Calculated properties

| compound | space group | case | functional | incompressibility [GPa] |
|---|---|---|---|---|
| monoclinic RbTlSe5 | Cm | - | r²SCAN+rVV10 | 25 |
| V4O3F9 | P1 | - | r²SCAN+U | 28 |
| K3Yb(SO4)3 | Cc | - | DFT-r2SCAN | 35 |
| Y3RhPd2Ga3 | P-62m | - | DFT-PBEsol | 108 |
| Li6CaBiSb2 | Immm | no spin | DFT-r2SCAN | 30 |
| tetragonal Ga2GeSe | I-42d | - | DFT-r2SCAN | 60 |
| monoclinic Pd2AlGe | P21/c | - | PET-MAD-S 1.6 (machine-learned potential) | 120 |
| tetragonal Ru2NbIn | P4/mmm | - | DFT-r2SCAN | 212 |
| monoclinic ordered AlP0.4Sb0.2As0.4 | C2 | - | DFT-PBEsol | 73 |
| BaMnFeF7 | C2/c | - | r²SCAN+U | 68 |
| hexagonal SrLaPd4In2 | P-6m2 | - | DFT-r2SCAN | 64 |
| trigonal Nb6V3O11 | P-3m1 | - | DFT-r2SCAN | 217 |
| trigonal K2SrO2 | P-3m1 | - | DFT-PBEsol | 10 |
| cubic In2Rh2O7 | Fd-3m | - | DFT-r2SCAN | 216 |
| SrMnGe2O6 | C2/c | - | r²SCAN+U | 102 |
| monoclinic BaAs2P | C2/m | - | DFT-r2SCAN | 41 |
| WPdSi | Pnma | - | DFT-PBEsol | 241 |
| Bi12TiO20 | I23 | - | r²SCAN+rVV10 | 67 |
| rhombohedral ZnTiF6 | R-3 | - | DFT-r2SCAN | 20 |
| rhombohedral KZr2V3O12 | R-3c | - | DFT-r2SCAN | 89 |
| monoclinic Ca2SnMoO6 | P21/c | - | DFT-r2SCAN | 173 |
| cubic BaCuGe | P213 | - | DFT-r2SCAN | 52 |
| tetragonal FeNi6Ge | P4/mmm | - | DFT-r2SCAN | 210 |
| tetragonal YScZn6 | P4/mmm | - | DFT-r2SCAN | 84 |